[r2SCAN] tetragonal Ta3W5 (I-4m2): volume of the unit cell = 264.4 Å³, number of formula units Z = 2
[PBE] tetragonal Li3CoAl (P4mm): volume of the unit cell = 156.1 Å³, number of atoms in the cell = 10
[PET-OMAD-S (machine-learned potential)] orthorhombic CrIr (Pmma): volume of the unit cell = 50.59 Å³, number of atoms in the cell = 4
[PBE] orthorhombic La3Ni2Zn6 (Immm): volume of the unit cell = 448.1 Å³, number of atoms in the cell = 22
[rVV10] tetragonal Ag4InSn2Sb (I4/mmm): volume of the unit cell (16 atoms) = 401.6 Å³
[r2SCAN+U] monoclinic Sr4Co3O9 (Cm): volume of the unit cell = 406.4 Å³, number of formula units Z = 2, volume per atom = 12.70 Å³
[PBE] tetragonal LaLuV2O8 (I-4m2): volume of the unit cell = 344.3 Å³, number of formula units Z = 2
[PBEsol] monoclinic Si5C2Sn3 (Cm): volume of the unit cell = 370.5 Å³, number of atoms in the cell = 20, volume per atom = 18.52 Å³
[r2SCAN+U] monoclinic LiUBrF4 (C2/m): volume of the unit cell (28 atoms) = 504.3 Å³, volume per atom = 18.01 Å³
[B3LYP] orthorhombic BaSm2CuO5 (Pnma): volume of the unit cell = 539.3 Å³, number of atoms in the cell = 36, volume per atom = 14.98 Å³
[PBEsol] L12 AgPt3 (Pm-3m): volume of the unit cell = 61.10 Å³, number of atoms in the cell = 4
[r2SCAN+rVV10] trigonal Ga3B3N4P2 (P3m1): volume of the unit cell = 132.7 Å³, number of formula units Z = 1